Computed values

Formula; Space group; Functional; Result
HfWO₅; I4mm; PET-OMAD-S (machine-learned potential); cell volume V (14 atoms) 268.4 Å³
VCrNi₁₀; C2/m; N12; cell volume V (Z = 2) 254.1 Å³
Pd5ZnAl2; Cmmm; r2SCAN meta-GGA; "cell volume V 228.7 Å³; number of formula units Z 2"
YSeS; P1; M06-SX; "cell volume V 149.2 Å³; number of formula units Z 2"
Be₄TiN₄; C2/c; r2SCAN meta-GGA; "cell volume V 284.8 Å³; number of atoms in the cell 36"
brannerite-type zinc metavanadate; C2/m; GGA-PBEsol; "cell volume V 196.3 Å³; number of atoms in the cell 18"
NaLiW₂N₂F₈; P-4m2; GGA-PBE; "cell volume V 224.6 Å³; number of formula units Z 1; volume per atom 16.04 Å³"
MgNi3H6; R-3m; r2SCAN meta-GGA; cell volume V (hexagonal axes, Z = 3) 201.9 Å³
tantalum disulfide; P-6m2; rev-vdW-DF2; "cell volume V 230.6 Å³; number of formula units Z 4; volume per atom 19.22 Å³"
Ti₂V₃ZnSb₃; P6₃/mcm; GGA-PBE; "cell volume V 302.9 Å³; number of formula units Z 2"
Zn₂SSe; P3m1; PBE+D3(BJ); "cell volume V 86.04 Å³; number of formula units Z 1"
CaAg₅; P6/mmm; r2SCAN meta-GGA; "cell volume V 124.6 Å³; number of atoms in the cell 6"
cadmium fluoride; P3₁21; PBEsol+D3(BJ); "cell volume V (9 atoms) 113.4 Å³; volume per atom 12.60 Å³"
Mg₃VO₄; Cmmm; r2SCAN meta-GGA; "cell volume V 150.8 Å³; number of atoms in the cell 16"
demicheleite-(I) (bismuth sulfoiodide); Pnma; revPBE+D3; cell volume V (12 atoms) 346.0 Å³
Cd₃Te₂Se; Cc; r²SCAN+rVV10; "cell volume V 777.6 Å³; number of formula units Z 4"
CsIBrF; I4/mmm; PET-MAD-S 1.6 (machine-learned potential); cell volume V (Z = 4) 574.0 Å³
Ag2SnSbS4; Pmn21; r²SCAN+rVV10; "cell volume V 333.3 Å³; number of formula units Z 2"
NaCl-type lithium hydride; -; r2SCAN meta-GGA; "cell volume V 65.48 Å³; number of atoms in the cell 8"
In₂Ga₂NSb₃; P3m1; HSEsol; "cell volume V 207.0 Å³; number of formula units Z 1"
MgZnGeSe₄; I-4; r2SCAN meta-GGA; "cell volume V 365.0 Å³; number of atoms in the cell 14; volume per atom 26.07 Å³"
SrYAu₂Zn₂; C2/m; HSEsol; "cell volume V 270.8 Å³; number of formula units Z 2"
Cs₂N₃Br; P4/mbm; PET-OMat-S (machine-learned potential); cell volume V (12 atoms) 349.6 Å³
Ca₃(BO₃)As; P6₃/mmc; r²SCAN+rVV10; cell volume V (Z = 2) 267.0 Å³
Na₃AlO₂(O₂); Imma; r2SCAN meta-GGA; cell volume V (Z = 4) 468.2 Å³
Co₂CS; Pmn2₁; GGA-PBE; "cell volume V 88.96 Å³; number of atoms in the cell 8"
CsPSO6; P21; r²SCAN+rVV10; cell volume V (18 atoms) 288.7 Å³
Cu2CdGeSe2S2; C2; r2SCAN meta-GGA; cell volume V (16 atoms) 341.9 Å³
Zn₃NiS₅; Cmc2₁; r²SCAN+rVV10; "cell volume V (Z = 4) 652.7 Å³; volume per atom 18.13 Å³"
FeScO3; P63cm; r²SCAN+U; "cell volume V (30 atoms) 333.9 Å³; volume per atom 11.13 Å³"
α-silicon nitride; -; GGA-PBE; "cell volume V 298.9 Å³; number of formula units Z 4"
ordered W₀.₆Mo₀.₄C; P-6m2; GGA-PBEsol; "cell volume V 102.4 Å³; number of atoms in the cell 10"